bcc Fe by r2SCAN+rVV10 => volume of the unit cell 23.24 Å³, number of atoms in the cell 2
Fr3Rb2AgSbP [R3m] by PET-MAD-S 1.6 (machine-learned potential) => volume of the unit cell (hexagonal axes, Z = 3) 991.6 Å³
Ge7SSe5Te [R3m] by r²SCAN (remark: doubtful: it relaxed to a cell whose proportions differ from the given one's by over 8%) => volume of the unit cell (hexagonal axes, 42 atoms) 1006 Å³
CuAg2In [I4/mmm] by PET-MAD-S 1.6 (machine-learned potential) => volume of the unit cell 134.9 Å³, number of formula units Z 2
trigonal CdRbSbBr₆ [P312, no. 149] by PET-OMat-S (machine-learned potential) => volume of the unit cell (9 atoms) 359.9 Å³
orthorhombic CrMnS₂ [Pnnm, no. 58] by r²SCAN => volume of the unit cell 134.7 Å³, number of atoms in the cell 8, volume per atom 16.84 Å³
triclinic ordered Si₀.₇₅Ge₀.₂₅SSe [P1, no. 1] by DFT-LDA => volume of the unit cell (12 atoms) 286.2 Å³
MgAcSiBr [R-3m] by r2SCAN+D3(BJ) => volume of the unit cell (hexagonal axes, Z = 6) 731.3 Å³, volume per atom 30.47 Å³
trigonal SnTiSe₄ [P-3m1, no. 164] by r2SCAN+D3(BJ) => volume of the unit cell 145.2 Å³, number of formula units Z 1
tetragonal Lu₂Ba₂O₅ [P4/mmm, no. 123] by WC => volume of the unit cell 151.7 Å³, number of formula units Z 1
orthorhombic VTa₃ [Cmmm, no. 65] by r²SCAN => volume of the unit cell 2058 Å³, number of atoms in the cell 120, volume per atom 17.15 Å³
BiTeCl [P63mc] by r2SCAN+D3(BJ) => volume of the unit cell 198.3 Å³, number of formula units Z 2
tetragonal BiOI [P4/nmm] by rev-vdW-DF2 => volume of the unit cell (Z = 2) 148.9 Å³
DySbTe3 [R3m] by r2SCAN+rVV10 => volume of the unit cell (hexagonal axes, Z = 3) 498.4 Å³
orthorhombic TlF₃ [Pnma, no. 62] by r2SCAN+rVV10 => volume of the unit cell (16 atoms) 195.4 Å³
orthorhombic ZnRu₅Y₆ [Immm, no. 71] by r²SCAN => volume of the unit cell (24 atoms) 478.6 Å³, volume per atom 19.94 Å³
Zr4AuIn3 [P4/mmm] by r²SCAN => volume of the unit cell (Z = 1) 170.4 Å³
tetragonal Al₂NiRu [P4/mmm, no. 123] by PET-OMat-S (machine-learned potential) => volume of the unit cell (Z = 1) 51.46 Å³
rhombohedral Rh₃PdK₃O₈ [R-3m, no. 166] by r²SCAN => volume of the unit cell (hexagonal axes) 599.0 Å³, number of atoms in the cell 45
tetragonal ordered In₀.₅Ga₀.₅Bi [I-42d, no. 122] by r2SCAN+SOC => volume of the unit cell (16 atoms) 569.7 Å³
monoclinic CdCu₂SiS₄ [Pc, no. 7] by GGA-PBEsol => volume of the unit cell (Z = 2) 299.1 Å³
orthorhombic C₁₀H₆N₄O₄ [Fmmm, no. 69] by r2SCAN+D3(BJ)-ATM => volume of the unit cell (Z = 4) 911.9 Å³, volume per atom 9.499 Å³
cubic Ga₃OsEu [Pm-3m, no. 221] by PBE+U => volume of the unit cell 283.2 Å³, number of formula units Z 3, volume per atom 18.88 Å³
hexagonal Bi₃Ca₂Ba [P6₃/mcm, no. 193] by rev-vdW-DF2 => volume of the unit cell (Z = 4) 903.8 Å³